Simulation summary

r2SCAN with HSE06 band edges predicts that P_Si in β-K2SO4-type Ba2SiO4 (in the growth environment that most promotes this defect) (remark: further charges may be stable) has a defect formation enthalpy with the Fermi energy at midgap of -0.94 eV.
r2SCAN with HSE06 band edges predicts that V_O in As1 Nb1 O5 [P4/n, #85] (2c position, (x, y, z) = (0.25, 0.25, 0.73), growth chemical potentials minimizing the defect's E_form) (remark: further charges may be stable) has a defect formation enthalpy with the Fermi energy at midgap of 0.48 eV.
r2SCAN+rVV10 with HSE06 band edges predicts that Ba_Ca in Ba1 Ca1 P2 Zn1 [Cmc21, #36] (in the growth environment that most promotes this defect) has a defect formation enthalpy with the Fermi energy at midgap of 0.91 eV.
r2SCAN with HSE06 band edges predicts that N_O in B2 Be1 Na2 O5 [C2/c, #15] (4e site, x = 0, y = 0.43, z = 0.25, in the growth limit that most favours the defect) has a defect formation enthalpy with the Fermi energy at midgap of 2.16 eV.
r2SCAN with HSE06 band edges predicts that V_Mg in LiNbO3-type MgTiO3 [R3c, #161] (in the growth environment that most promotes this defect) has a defect formation enthalpy with the Fermi energy at midgap of 1.83 eV.
r2SCAN with HSE06 band edges gives Cl_O in Cu2 O3 [Fdd2, #43] (8a site at x = 0, y = 0, z = 0.08, in equilibrium with the competing phases the host would decompose into) (remark: further charges may be stable) a defect formation enthalpy with the Fermi energy at midgap of 1.90 eV.
r2SCAN with HSE06 band edges predicts that N_O in Ba1 La2 O5 Pd1 [P4/mbm, #127] (Wyckoff position 8k (0.36, 0.86, 0.24), at the defect's most favourable chemical potential limit) has a defect formation enthalpy with the Fermi energy at midgap of 3.07 eV.
r2SCAN with HSE06 band edges gives V_Cu in Cu2 Mg1 S2 Se2 Si1 [Fmm2, #42] (in the growth environment that most promotes this defect) a defect formation enthalpy with the Fermi energy at midgap of 0.08 eV.
r2SCAN with HSE06 band edges predicts that Al on Si's site in Al4SiO8 [C2/m] (in the growth that favours it most) (remark: further charges may be stable) has a defect formation enthalpy with the Fermi energy at midgap of -1.18 eV.
r2SCAN+rVV10 with HSE06 band edges predicts that Bi_Cu in Bi1 Cu1 S2 [Pnma, #62] (in the growth environment that most promotes this defect) (remark: further charges may be stable) has a defect formation enthalpy with the Fermi energy at midgap of 1.59 eV.
r2SCAN with HSE06 band edges gives S_i in O2 S1 Sc2 [P63/mmc, #194] (in the growth environment that most promotes this defect) a defect formation enthalpy with the Fermi energy at midgap of 4.25 eV.
r2SCAN with HSE06 band edges predicts that V_Sr in N1 O3 P1 Sr2 [Pnma, #62] (4c position, (x, y, z) = (0.16, 0.25, 0.58), growth chemical potentials minimizing the defect's E_form) has a defect formation enthalpy with the Fermi energy at midgap of 1.71 eV.
r2SCAN with HSE06 band edges gives V_O in InGaO3 II (4f position, fractional coordinates 1/3, 2/3, 0.09, growth conditions that best promote this defect) a defect formation enthalpy with the Fermi energy at midgap of -1.16 eV.
r2SCAN with HSE06 band edges predicts that S_O in O11 Se2 V2 [C2/c, #15] (8f (0.1, 0.11, 0.62), at equilibrium with the competing phases the host would decompose into) (remark: further charges may be stable) has a defect formation enthalpy with the Fermi energy at midgap of 5.08 eV.
r2SCAN+rVV10 with HSE06 band edges gives F_O in MoO3-II [P21/m, #11] (position 2e, fractional coordinates 0.6, 0.25, 0.18, with the crystal's decomposition phases as atomic reservoirs) (remark: further charges may be stable) a defect formation enthalpy with the Fermi energy at midgap of -0.44 eV.
r2SCAN+rVV10 with HSE06 band edges gives Pb_Bi in B1 Bi1 S4 Sn1 [P21, #4] (in the growth environment that most promotes this defect) a defect formation enthalpy with the Fermi energy at midgap of 0.21 eV.
r2SCAN+rVV10 with HSE06 band edges gives N_Sn in antiperovskite Sr3SnO [Pm-3m, #221] (in the growth environment that most promotes this defect) (remark: further charges may be stable) a defect formation enthalpy with the Fermi energy at midgap of 2.98 eV.
r2SCAN+rVV10 with HSE06 band edges predicts that Se on S's site in β-GaS [P63/mmc] (in the growth that favours it most) has a defect formation enthalpy with the Fermi energy at midgap of 0.04 eV.
r2SCAN+rVV10 with HSE06 band edges gives Cr on Zn's site in CdZn3Se4 [Amm2] (site 4e at 0.5 0.25 0.25, in the growth that favours it most) a defect formation enthalpy with the Fermi energy at midgap of 0.80 eV.
r2SCAN with HSE06 band edges predicts that P_Si in hexagonal diamond Si (in the growth environment that most promotes this defect) has a defect formation enthalpy with the Fermi energy at midgap of 0.42 eV.
r2SCAN with HSE06 band edges predicts that F on O's site in Ba2ZnMoO6 [Fm-3m] (in the growth that favours it most) (remark: further charges may be stable) has a defect formation enthalpy with the Fermi energy at midgap of -0.74 eV.
r2SCAN with HSE06 band edges gives Y on Sr's site in rock-salt SrO [Fm-3m] (in the growth that favours it most) (remark: further charges may be stable) a defect formation enthalpy with the Fermi energy at midgap of -1.53 eV.
r2SCAN+rVV10 with HSE06 band edges gives V_Sb in Bi1 Sb3 Se6 [P21/m, #11] (2e site, x = 0.59, y = 0.25, z = 0.64, in the growth limit that most favours the defect) a defect formation enthalpy with the Fermi energy at midgap of 0.12 eV.
r2SCAN+rVV10 with HSE06 band edges predicts that N_Te in Be1 Hg1 Te2 [I-42d, #122] (in the growth environment that most promotes this defect) has a defect formation enthalpy with the Fermi energy at midgap of 2.84 eV.
r2SCAN+rVV10 with HSE06 band edges gives N_Sb in Al2 Sb6 Sr5 [Pnma, #62] (8d site (0.17, 0.56, 0.17), growth conditions most favorable to the defect) a defect formation enthalpy with the Fermi energy at midgap of 2.88 eV.
r2SCAN with HSE06 band edges predicts that Zr on Sc's site in 2H-CuScO2 [P63/mmc] (in the growth that favours it most) has a defect formation enthalpy with the Fermi energy at midgap of 1.57 eV.
r2SCAN with HSE06 band edges predicts that Pr on Mg's site in MgSnN2 [I-42d] (in equilibrium with the phases into which the crystal would decompose) has a defect formation enthalpy with the Fermi energy at midgap of 0.57 eV.
r2SCAN with HSE06 band edges predicts that Mn_i in 3C-SiC [F-43m, #216] (in the growth environment that most promotes this defect) (remark: further charges may be stable) has a defect formation enthalpy with the Fermi energy at midgap of 4.65 eV.
r2SCAN+rVV10 with HSE06 band edges gives Sb on La's site in LaSb3Te6 [P21/m] (in the growth that favours it most) (remark: further charges may be stable) a defect formation enthalpy with the Fermi energy at midgap of 0.09 eV.
r2SCAN with HSE06 band edges gives F on O's site in Pb2B2O5 [P1] (site 1a at 0.9 0.43 0.41, in the growth that favours it most) (remark: further charges may be stable) a defect formation enthalpy with the Fermi energy at midgap of -0.22 eV.
r2SCAN with HSE06 band edges gives P_Si in La2 O4 Se1 Si1 [Pbcm, #57] (in the growth environment that most promotes this defect) a defect formation enthalpy with the Fermi energy at midgap of 1.01 eV.
r2SCAN with HSE06 band edges predicts that C on N's site in Ba3P6O6N8 [P-3] (site 2d at 1/3 2/3 0.57, in equilibrium with the phases into which the crystal would decompose) (remark: further charges may be stable) has a defect formation enthalpy with the Fermi energy at midgap of 0.33 eV.